With r2SCAN, we obtain for Na2MgScF7 [Imma] a mean Bader basin volume (Na) of 9.1 Å³, a mean Bader basin volume (Mg) of 4.3 Å³, a mean Bader basin volume (Sc) of 8.1 Å³ and a mean Bader basin volume (F) of 16.0 Å³. With r2SCAN, we obtain for Ta5SnB2 (tantalum tin boride) [I4/mcm] a mean Bader basin volume (Ta) of 15.3 Å³, a mean Bader basin volume (Sn) of 21.7 Å³ and a mean Bader basin volume (B) of 11.4 Å³. With r2SCAN, we obtain for the Y-Sc-In compound Y5ScIn4 [P4/mmm] a mean Bader basin volume (Y) of 20.0 Å³, a mean Bader basin volume (Sc) of 29.0 Å³ and a mean Bader basin volume (In) of 35.4 Å³. Calculations on K2GeTe3O12 [R-3m] with r2SCAN yield a mean Bader basin volume (K) of 21.9 Å³, a mean Bader basin volume (Ge) of 5.9 Å³, a mean Bader basin volume (Te) of 8.4 Å³ and a mean Bader basin volume (O) of 14.4 Å³. Calculations on Rb2Cd2O3 [P21/c] with r2SCAN yield a mean Bader basin volume (Rb) of 25.2 Å³, a mean Bader basin volume (Cd) of 18.0 Å³ and a mean Bader basin volume (O) of 16.5 Å³. Calculations on the Hf-Zr-Pt compound HfZrPt6 [P6_3/mmc] with r2SCAN yield a mean Bader basin volume (Hf) of 11.5 Å³, a mean Bader basin volume (Zr) of 11.4 Å³ and a mean Bader basin volume (Pt) of 17.8 Å³. Calculations on the Fe-Pd compound FePd13 [C2/m] with r2SCAN yield a mean Bader basin volume (Fe) of 9.7 Å³ and a mean Bader basin volume (Pd) of 15.6 Å³. Calculations on the Sc-Zr-Al compound Sc3Zr2Al [Cmmm] with r2SCAN yield a mean Bader basin volume (Sc) of 15.1 Å³, a mean Bader basin volume (Zr) of 28.3 Å³ and a mean Bader basin volume (Al) of 32.3 Å³. With r2SCAN, we obtain for La4C5Cl2 [C2/m] a mean Bader basin volume (La) of 21.7 Å³, a mean Bader basin volume (C) of 15.3 Å³ and a mean Bader basin volume (Cl) of 31.9 Å³. Calculations on the Ce-Pt-Sn compound CePt2Sn2 [P4/nmm] with r2SCAN yield a mean Bader basin volume (Ce) of 22.3 Å³, a mean Bader basin volume (Pt) of 25.4 Å³ and a mean Bader basin volume (Sn) of 19.7 Å³. With r2SCAN, we obtain for Ti2Ir5Ge (titanium iridium germanide) [Pbam] a mean Bader basin volume (Ti) of 8.4 Å³, a mean Bader basin volume (Ir) of 17.2 Å³ and a mean Bader basin volume (Ge) of 11.9 Å³. Calculations on the Sc-Zr-Ga compound Sc2ZrGa6 [P6/mmm] with r2SCAN yield a mean Bader basin volume (Sc) of 12.0 Å³, a mean Bader basin volume (Zr) of 15.8 Å³ and a mean Bader basin volume (Ga) of 19.6 Å³. Calculations on Ni2RhSb6 (nickel rhodium antimonide) [P-31m] with r2SCAN yield a mean Bader basin volume (Ni) of 13.8 Å³, a mean Bader basin volume (Rh) of 20.2 Å³ and a mean Bader basin volume (Sb) of 24.3 Å³. With r2SCAN+rVV10, we obtain for Y4SbTe3 [I4/mmm] a mean Bader basin volume (Y) of 17.2 Å³, a mean Bader basin volume (Sb) of 42.1 Å³ and a mean Bader basin volume (Te) of 40.6 Å³. Calculations on CsRe3O6F10 [P-1] with r2SCAN yield a mean Bader basin volume (Cs) of 35.8 Å³, a mean Bader basin volume (Re) of 9.0 Å³, a mean Bader basin volume (O) of 17.5 Å³ and a mean Bader basin volume (F) of 15.1 Å³. With r2SCAN, we obtain for the Ba-Cu-Sn compound BaCuSn3 [I4mm] a mean Bader basin volume (Ba) of 27.6 Å³, a mean Bader basin volume (Cu) of 18.6 Å³ and a mean Bader basin volume (Sn) of 29.5 Å³. Calculations on SrCo2O4 (strontium cobalt oxide) [Pmmn] with r2SCAN+U yield a mean Bader basin volume (Sr) of 17.7 Å³, a mean Bader basin volume (Co) of 7.2 Å³ and a mean Bader basin volume (O) of 12.1 Å³. With r2SCAN+rVV10, we obtain for Cs3TlCe2S6 (cesium thallium cerium sulfide) [C2/m] a mean Bader basin volume (Cs) of 37.2 Å³, a mean Bader basin volume (Tl) of 30.8 Å³, a mean Bader basin volume (Ce) of 19.1 Å³ and a mean Bader basin volume (S) of 32.5 Å³. Calculations on Ba2NiZn2 [R-3m] with r2SCAN yield a mean Bader basin volume (Ba) of 41.8 Å³, a mean Bader basin volume (Ni) of 20.7 Å³ and a mean Bader basin volume (Zn) of 19.2 Å³. Calculations on the La-Mg-In compound La9MgIn2 [P4/mmm] with r2SCAN yield a mean Bader basin volume (La) of 31.7 Å³, a mean Bader basin volume (Mg) of 30.7 Å³ and a mean Bader basin volume (In) of 40.9 Å³. Calculations on MgV2Ru3 [P4/mmm] with r2SCAN yield a mean Bader basin volume (Mg) of 5.2 Å³, a mean Bader basin volume (V) of 9.1 Å³ and a mean Bader basin volume (Ru) of 20.0 Å³. Calculations on the Pd-Cu-Zn compound Pd7Cu2Zn2 [C2/m] with r2SCAN yield a mean Bader basin volume (Pd) of 16.1 Å³, a mean Bader basin volume (Cu) of 11.3 Å³ and a mean Bader basin volume (Zn) of 10.5 Å³. Calculations on FeSnF6·6H2O [R-3] with r2SCAN+U+rVV10 yield a mean Bader basin volume (Fe) of 9.6 Å³, a mean Bader basin volume (Sn) of 9.3 Å³, a mean Bader basin volume (O) of 19.2 Å³, a mean Bader basin volume (H) of 1.8 Å³ and a mean Bader basin volume (F) of 16.9 Å³. With r2SCAN, we obtain for Sc2SiO4(CO3) [P-1] a mean Bader basin volume (Sc) of 8.5 Å³, a mean Bader basin volume (Si) of 2.8 Å³, a mean Bader basin volume (C) of 2.6 Å³ and a mean Bader basin volume (O) of 12.7 Å³.